compound & space group & case & theory & remark & result \\
\hline
TaSmNaKO₅ & P4/nmm & barium incorporated on the potassium sublattice (BaK) & DD-RSH-CAM & further charges may be stable; 4f levels left out & (+1/0) CTL above the VBM 6.09 eV; (+1/0) CTL below the CBM 0.82 eV \\
B-Ta₂O₅ & - & interstitial oxygen (Oᵢ) & DD-RSH-CAM & - & (+2/0) CTL above the VBM 2.15 eV; (+2/0) CTL below the CBM 3.55 eV; (0/-2) CTL above the VBM 3.42 eV; (0/-2) CTL below the CBM 2.29 eV \\
amorphous Si3N4 & - & Mg on Si's site, mean over sites & HSE06 & this method failed its lab check in oxides; a learned potential made the glass & (-1/-2) CTL above the VBM 1.00 eV; (-1/-2) CTL below the CBM 3.21 eV \\
Hf₂RuPdBi₂ intermetallic & I-42d & bismuth vacancy defect (VBi) & DD-RSH-CAM & further charges may be stable & (+1/0) CTL above the VBM 0.41 eV; (+1/0) CTL below the CBM 0.16 eV \\
CuSCN & P6₃mc & interstitial hydrogen (Hᵢ) & HSE06 & - & (+1/0) CTL above the VBM 0.28 eV; (+1/0) CTL below the CBM 2.92 eV; (0/-1) CTL above the VBM 1.11 eV; (0/-1) CTL below the CBM 2.09 eV \\
α-BeI2 & Ibam & Fe on Be's site & r2SCAN+rVV10 with HSE06 band edges & - & (+1/0) CTL above the VBM 0.88 eV; (+1/0) CTL below the CBM 3.90 eV; (0/-1) CTL above the VBM 3.31 eV; (0/-1) CTL below the CBM 1.47 eV \\
zinc blende ZnO & - & fluorine incorporated on the oxygen sublattice (FO) & r2SCAN with HSE06 band edges & further charges may be stable & (+1/0) CTL above the VBM 2.37 eV; (+1/0) CTL below the CBM 0.03 eV \\
cesium praseodymium promethium sulfide (Cs₃Pr₂PmS₆) & C2/m & magnesium incorporated on the praseodymium sublattice (MgPr) & r2SCAN+rVV10 with HSE06 band edges & further charges may be stable; 4f levels left out & (+3/+1) CTL above the VBM 0.55 eV; (+3/+1) CTL below the CBM 2.45 eV; (+1/-1) CTL above the VBM 0.84 eV; (+1/-1) CTL below the CBM 2.17 eV \\
Bi2(SO4)(TeO3)2 & C2/c & O vacancy, site 8f at 0.08 0.01 0.3 & HSE06 & further charges may be stable; From another starting structure this defect rearranged the whole cell, so a lower form exists, its energies are upper limits, and its levels may be wrong & (+2/0) CTL above the VBM 2.22 eV; (+2/0) CTL below the CBM 2.72 eV \\
SnAlSbO₆ & P-31c & aluminum vacancy defect (VAl) & HSE06 & further charges may be stable & (-2/-3) CTL above the VBM 2.21 eV; (-2/-3) CTL below the CBM 1.35 eV \\
cadmium beryllium selenide (Cd₄BeSe₅) & I-4 & indium incorporated on the cadmium sublattice (InCd) & r2SCAN+rVV10 with HSE06 band edges & - & (+1/0) CTL above the VBM 1.95 eV; (+1/0) CTL below the CBM 0.02 eV \\
Ba2BiSbO6 & R-3 & La on Ba's site & HSE06 & - & (+1/-1) CTL above the VBM 2.58 eV; (+1/-1) CTL below the CBM 0.28 eV \\
Mg5SeS4 & I4/mmm & Cl on S's site, site 4e at 0 0 0.1 & r2SCAN with HSE06 band edges & - & (+1/0) CTL above the VBM 3.50 eV; (+1/0) CTL below the CBM 0.02 eV \\
copper indium aluminum telluride (Cu₂InAlTe₄) & I-4 & interstitial hydrogen (Hᵢ) & r2SCAN+rVV10 with HSE06 band edges & - & (+1/-1) CTL above the VBM 0.51 eV; (+1/-1) CTL below the CBM 1.04 eV \\
amorphous Ga₂O₃ & - & arsenic incorporated on the gallium site (AsGa), site-averaged & HSE06 & this method failed its lab check; a learned potential made the glass & (+2/+1) CTL above the VBM 2.99 eV; (+2/+1) CTL below the CBM 0.76 eV; (+1/0) CTL above the VBM 1.88 eV; (+1/0) CTL below the CBM 1.86 eV; (+2/0) CTL above the VBM 2.44 eV; (+2/0) CTL below the CBM 1.31 eV \\
Ga₂SiSe & I-42d & interstitial silicon (Siᵢ) & r2SCAN with HSE06 band edges & - & (+2/+1) CTL above the VBM 0.50 eV; (+2/+1) CTL below the CBM 1.25 eV; (+1/0) CTL above the VBM 0.72 eV; (+1/0) CTL below the CBM 1.03 eV; (0/-1) CTL above the VBM 1.19 eV; (0/-1) CTL below the CBM 0.56 eV \\
BiIn3S4 & Cc & S vacancy, site 4a at 0.37 0.22 0.07 & DD-RSH-CAM & further charges may be stable & (+2/0) CTL above the VBM 1.03 eV; (+2/0) CTL below the CBM 0.24 eV \\
strontium yttrium oxide (SrY₂O₄) & Fd-3m & vanadium incorporated on the yttrium sublattice & HSE06 & - & (+2/+1) CTL above the VBM 1.57 eV; (+2/+1) CTL below the CBM 3.70 eV; (+1/0) CTL above the VBM 2.60 eV; (+1/0) CTL below the CBM 2.68 eV; (0/-1) CTL above the VBM 4.04 eV; (0/-1) CTL below the CBM 1.24 eV \\
lead oxide (Pb₂O₃) & P2₁/c & carbon incorporated on the oxygen sublattice (CO), 4e site (0.06, 0.07, 0.36) & DD-RSH-CAM & - & (+4/+3) CTL above the VBM 0.71 eV; (+4/+3) CTL below the CBM 1.70 eV; (+3/+2) CTL above the VBM 0.80 eV; (+3/+2) CTL below the CBM 1.61 eV \\
RbMoO₆I & Pna2₁ & barium incorporated on the rubidium sublattice (BaRb) & r2SCAN with HSE06 band edges & further charges may be stable & (+1/0) CTL above the VBM 2.90 eV; (+1/0) CTL below the CBM 0.86 eV \\
CsErCdTe3 & Cmcm & N on Te's site, site 8f at 0 0.38 0.54 & r2SCAN+rVV10 with HSE06 band edges & further charges may be stable; 4f levels left out & (+1/-1) CTL above the VBM 0.28 eV; (+1/-1) CTL below the CBM 1.92 eV \\
ordered MgBr₀.₅Cl₁.₅ & R-3m & scandium incorporated on the magnesium sublattice (ScMg), 9e site (0.5, 0, 0) & HSE06 & - & (+1/0) CTL above the VBM 4.18 eV; (+1/0) CTL below the CBM 2.34 eV \\
zincospiroffite (Zn₂Te₃O₈) & - & tellurium-on-zinc antisite defect (TeZn) & DD-RSH-CAM & - & (+2/0) CTL above the VBM 3.45 eV; (+2/0) CTL below the CBM 2.44 eV; (0/-2) CTL above the VBM 3.59 eV; (0/-2) CTL below the CBM 2.30 eV \\
θ-Al2O3 & C2/m & Hf on Al's site next to interstitial H & r²SCAN & - & (+2/0) CTL above the VBM 2.53 eV; (0/-1) CTL above the VBM 5.28 eV; (-1/-2) CTL above the VBM 5.75 eV \\
Cu2CdGeTeS3 & Cm & In on Cd's site & HSE06 & - & (+1/0) CTL above the VBM 1.19 eV; (+1/0) CTL below the CBM 0.01 eV \\
low quartz (SiO₂) & - & carbon–fluorine defect pair (CSi–FO) & HSE06 & - & (+1/0) CTL above the VBM 5.09 eV; (+1/0) CTL below the CBM 2.69 eV; (0/-1) CTL above the VBM 6.45 eV; (0/-1) CTL below the CBM 1.34 eV \\
scandium tungsten oxide (Sc₆WO₁₂) & R-3 & interstitial hydrogen (Hᵢ) & HSE06 & - & (+1/0) CTL above the VBM 3.81 eV; (+1/0) CTL below the CBM 0.85 eV; (0/-1) CTL above the VBM 3.88 eV; (0/-1) CTL below the CBM 0.78 eV \\
NdGa₃B₄O₁₂ & R32 & beryllium incorporated on the boron sublattice (BeB), 9e site (0.44, 0, 0.5) & HSE06 & further charges may be stable; 4f levels left out & (0/-1) CTL above the VBM 0.79 eV; (0/-1) CTL below the CBM 5.85 eV \\
chalcopyrite SnCdAs₂ & - & tin-on-cadmium antisite defect (SnCd) & HSE06 & further charges may be stable & (+2/+1) CTL above the VBM 0.27 eV; (+2/+1) CTL below the CBM 0.01 eV; (+1/0) CTL above the VBM 0.28 eV; (+1/0) CTL below the CBM 0.00 eV \\
Mg2SiO4 & P-3m1 & Mg vacancy, site 3f at 0.5 0 0.5 & HSE06 & - & (-1/-2) CTL above the VBM 1.84 eV; (-1/-2) CTL below the CBM 4.83 eV \\
defect chalcopyrite Ga₂ZnTe₄ & - & tellurium vacancy defect (VTe) & DD-RSH-CAM & - & (+2/0) CTL above the VBM 0.46 eV; (+2/0) CTL below the CBM 1.51 eV; (0/-1) CTL above the VBM 1.56 eV; (0/-1) CTL below the CBM 0.41 eV; (-1/-2) CTL above the VBM 1.57 eV; (-1/-2) CTL below the CBM 0.40 eV \\
Cd₂GeSiAs₄ & I-4 & aluminum incorporated on the germanium sublattice (AlGe) & r2SCAN+rVV10 with HSE06 band edges & - & (0/-1) CTL above the VBM 0.02 eV; (0/-1) CTL below the CBM 0.99 eV \\